Computed values

compound; space group; system; theory; p-type Seebeck coefficient S (10¹⁹ cm⁻³, 600 K, CRTA) [μV/K]; conductivity mass of holes (p = 10¹⁹ cm⁻³, T = 600 K) [m0]; Nv*K* for 10¹⁹ holes/cm³ at T = 600 K; maximum p-type power factor at 600 K (τ = 10 fs) [μW/(cm K²)]; p-type PF_max (best axis, 600 K, τ = 10 fs) [μW/(cm K²)]; p-type power factor anisotropy at 600 K (best-axis peak over worst-axis value at the same doping)
RhSbTe; P2₁3, no. 198; temperature: 600, bands: hse06, doping: 19; Boltzmann transport at a constant relaxation time (r2SCAN's bands fitted to HSE06's, with spin-orbit coupling); 449; 0.32; 11.4; 77.2; 77.2; 1.0